According to r²SCAN, ScVMn$_4$ (R3m) has a Sc 3d electron count per atom (filled states) of 2.0, a scandium 3d band centre (filled states only, Fermi level at zero) of -1.92 eV, a V 3d electron count per atom (filled states) of 3.9, a vanadium 3d band centre (filled states only, Fermi level at zero) of -1.64 eV, a Mn 3d electron count per atom (filled states) of 5.7 and a manganese 3d band centre (filled states only, Fermi level at zero) of -2.98 eV.
According to r²SCAN, Pd$_3$S$_2$ (R32) has a L* value of 80, a colour parameter a* of 2, a colour coordinate b* of 5 and a CIE 1976 a,b chroma of 5.
According to r²SCAN, LiGdZn$_2$Ge$_2$ (P6$_3$/mmc) has a bulk elastic modulus of 74 GPa.
At the MACE-MPA-0 (machine-learned potential) level, KAg$_2$SbSe$_4$ (I$\bar{4}$2m) (biaxially strained by +1% in the (100) plane) shows a V/N of 30.4 Å³/atom.
At the RS-DDH level, SnHfO$_3$ (R3m) (initial symmetry R3c) shows a theoretical energy gap of 4.03 eV.
According to r2SCAN+U, Cs$_3$Pu(PO$_4$)$_2$ (C2/m) has an electric field gradient V$_{zz}$ at P of -2.05 ×10²¹ V/m² and a P quadrupolar asymmetry parameter η$_Q$ of 0.12.
At the SevenNet-l3i5 (machine-learned potential) level, CsAg$_2$ScP$_2$O$_8$ (P$\bar{3}$m1) shows an elastic modulus C$_{44}$ of 39.66 GPa, a VRH Poisson's ratio of 0.286, a longitudinal wave velocity of the polycrystalline aggregate of 5.006 km/s, a S-wave velocity of the polycrystalline material of 2.742 km/s and a θ$_D$ from elastic constants of 373.6 K.
According to r²SCAN, KV$_2$NSe$_2$ (P4/mmm) has a V/N of 19.2 Å³/atom.
According to r²SCAN, Y2Rh2In3 (C2/m) has a DOS(E$_F$) of 0.47 per eV per atom.
According to r²SCAN, Li$_4$As$_2$O$_7$ (lithium pyroarsenate) (P$\bar{1}$) has an As 4s electron count per atom (filled states) of 0.5, an occupied As 4s band centre relative to the VBM of -7.96 eV, an As 4p electron count per atom (filled states) of 1.2, an occupied As 4p band centre relative to the VBM of -4.19 eV, an O 2p electron count per atom (filled states) of 5.1 and an occupied O 2p band centre relative to the VBM of -1.87 eV.
At the r2SCAN+rVV10 level, amorphous Si42N32H26 at 2.024 g/cm³ (remark: a learned potential made the glass) shows a κ$_{min}$ (Cahill-Pohl, 300 K) of 1.2 W/mK, a high-T Cahill-Watson-Pohl minimum thermal conductivity of 1.5 W/mK, a longitudinal sound velocity of 6.95 km/s and a transverse sound speed c$_T$ of 4.13 km/s.
At the r2SCAN+U level, LiVMoO4Cl (P21/m) shows an antiferromagnetic-to-paramagnetic transition temperature of 50 K, a T$_{MFA}$ of 83 K and a Curie–Weiss θ of -33 K.
At the HSE06+D3(BJ) level, W3MoS4O4 (Pm) shows an electron effective mass m* of 0.54 m₀.
According to GGA-PBEsol, PbSn$_2$S$_2$Se (Cmc2$_1$) has a bulk elastic modulus of 36 GPa.
At the r²SCAN level, TaNb$_2$ (I4/mmm) shows a bare intraband plasma frequency ħω_p of 8.23 eV, a smallest eigenvalue of the unscreened plasma frequency tensor of 7.66 eV, a lowest plasmon energy of 13.60 eV, a −Re(ε)/Im(ε) at a wavelength of 633 nm of 0.17, an α$_s$ (opaque sample) of 31 % and a daylight transmittance of a 10 nm film of 28 %.
At the r2SCAN+rVV10 level, Rb$_2$K$_2$ZnBi$_2$ (R$\bar{3}$m) shows a first-neighbor distance r(Zn–Bi) of 2.55 Å, a first-neighbor distance r(K–Bi) of 3.52 Å and a first-neighbor distance r(Rb–Zn) of 3.77 Å.